DFT results

When LaHPo (P-6m2) is calculated with r²SCAN, the average electron effective mass is 0.32 m₀.

When CsKPdH4 (I-4m2) is calculated with r²SCAN, the average electron effective mass is 0.81 m₀.

We ran r²SCAN+rVV10 on Tl2LaAcSe4 (P2/m) and found that its average electron effective mass is 1.20 m₀.

We ran WC on anti-K2NiF4-type Ca4Bi2O ([100] axis strained by +1.5%, remaining dimensions unchanged) and found that its average electron effective mass is 0.20 m₀.

We ran HLE16 on C28H24N2O4S4 (P-1) (at 0.5 GPa) and found that its average electron effective mass is 2.47 m₀.

When Li3H3P2 (Pm) is calculated with LDA, the average electron effective mass is 0.57 m₀.

We ran mBEEF on C16H6Cl2N4 (P21/c) (external pressure of 2 GPa) and found that its average electron effective mass is 2.09 m₀.

We ran r²SCAN+U on CaLaMnMoO6 (Pc) and found that its average electron effective mass is 10.00 m₀.